DFT results

SnTi3C in P4/mbm, No. 127 by PET-MAD-S 1.6 (machine-learned potential) (remark: doubtful) -> conventional cell volume 150.7 Å³, number of atoms in the cell 10
W2BaO6 in Cmcm, No. 63 by HSE06 hybrid DFT -> conventional cell volume (Z = 4) 502.2 Å³
Ag2MgSiS4 in Fmm2, No. 42 by r2SCAN meta-GGA -> conventional cell volume (Z = 4) 691.7 Å³
CoNiCu2 in P3m1 by EAM (force field) -> conventional cell volume 46.06 Å³, number of formula units Z 1, volume per atom 11.52 Å³
sphalerite-type cadmium selenide by HSE06+D3 -> conventional cell volume (Z = 4) 221.7 Å³, volume per atom 27.71 Å³
Ag3Br4Cl in Cm by r2SCAN meta-GGA -> conventional cell volume 436.1 Å³, number of formula units Z 2, volume per atom 27.26 Å³
AlGaSrS4 in P4/nbm, No. 125 by WC -> conventional cell volume 318.7 Å³, number of atoms in the cell 14, volume per atom 22.76 Å³
Hg2SSe in P-4m2, No. 115 by PET-OMat-S (machine-learned potential) -> conventional cell volume 115.5 Å³, number of formula units Z 1
KRhTe2 in P-3m1 by HSE06 hybrid DFT -> conventional cell volume 112.1 Å³, number of formula units Z 1
K2LaSbTe3S in Pm by PET-OMat-S+D3(BJ) (machine-learned potential) -> conventional cell volume (8 atoms) 272.4 Å³
Mg4As3P5 in P1, No. 1 by MACE-MPA-0 (machine-learned potential) -> conventional cell volume (12 atoms) 296.6 Å³
calcite lutetium borate in R-3c, No. 167 by DFT (PBEsol) -> conventional cell volume (hexagonal axes) 335.7 Å³, number of formula units Z 6